Crystal, Space group, Theory, Remark, Result
Al14 Ge2 Na3, I4/mmm, r2SCAN+rVV10, -, net magnetic moment 0.00 μB/formula unit
Cd1 Cu1 In4, I422, r2SCAN+rVV10, -, net magnetic moment 0.00 μB/formula unit
Ta2FeCoNi4, Cmmm, PBEsol+SOC, another spin order may be lower, net magnetic moment 2.28 μB/formula unit
MnFe2O4, Pm, r2SCAN+U, -, magnetic moment 5.00 μB per formula unit
HfVO3, Pnma, r2SCAN+U, -, magnetic moment 0.00 μB/formula unit
Pd2S, I-42d, r2SCAN+rVV10, -, net magnetic moment 0.00 μB per formula unit
B4 Ca1 Re3, P63/m, r²SCAN, -, net moment per formula unit 0.00 μB
Li1 O3 Sc2, Immm, r²SCAN, -, total spin moment per formula unit 0.00 μB
Ba1 Ni1 S2, I212121, r²SCAN, -, total spin moment 0.00 μB per formula unit
Ni6SiAs, Cmcm, r²SCAN, -, total spin moment 0.00 μB per formula unit
Co3S4, Fd-3m, optB86b-vdW, -, magnetic moment per formula unit 0.00 μB
Ba1 Te8 Zr4, R-3m, r2SCAN+rVV10, -, total spin moment per formula unit 0.00 μB
As1 S3 Tl3, R3m, r2SCAN+rVV10, -, magnetic moment 0.00 μB/formula unit
Fe1 Hf2 N1, P63/mmc, PBEsol+SOC, another spin order may be lower, magnetic moment 0.69 μB/formula unit
Ga1 Li1 Mg2, I4/mmm, r²SCAN, -, total magnetic moment per formula unit 0.00 μB
K1 O2 Ti1, I-42d, r2SCAN+U, -, total magnetic moment per formula unit 0.00 μB
Al1 Ga1 Ni2 S5, Pmma, r2SCAN+rVV10, -, net magnetic moment 0.00 μB/formula unit
Mn1 N32 Nb1 Sr24 W6, P1, r2SCANh, -, magnetic moment 0.00 μB/formula unit
Tb2C2Te, C2/c, r²SCAN, 4f moments left out, total magnetic moment 0.00 μB per formula unit
Ba3 Ga2 O6, I4/mmm, r²SCAN, -, total spin moment 0.00 μB/formula unit
PdBi2, I4/mmm, r2SCAN+rVV10, -, magnetic moment 0.00 μB per formula unit
farringtonite-type Co3(PO4)2, P21/c, r2SCAN+U, -, net moment per formula unit 0.00 μB
RhNi2Ag, P3m1, GGA-PBEsol, another spin order may be lower, total magnetic moment 1.87 μB/formula unit
Fe1 O4 Os1, C2/m, r2SCAN+U, -, total magnetic moment 0.00 μB per formula unit
Ga2 Ir2 Mn7 Os1, I-4m2, r²SCAN, -, total magnetic moment 3.52 μB/formula unit
GdScS3, Pnma, r²SCAN, -, total spin moment per formula unit 0.00 μB
H2 Mg1 O4 Si1, P21/c, r2SCAN+rVV10, -, net moment 0.00 μB/formula unit
O5 Sr3 Ta1, P63/m, r²SCAN, the magnetic order is undecided, magnetic moment per formula unit 0.33 μB
Ba2 Cr3 O9 Sr1, P1, r²SCAN, another spin order may be lower, total magnetic moment 6.0 μB/formula unit
τ-MnAl, P4/mmm, r²SCAN, other calculations of this phase find no net moment, magnetic moment 2.71 μB per formula unit
H4 Se1 Tb2, R-3m, r²SCAN, 4f moments left out, total magnetic moment 0.00 μB per formula unit
Cr1 Mn2 Pt1, Fm-3m, LDA, doubtful; another spin order may be lower, total magnetic moment 4.90 μB per formula unit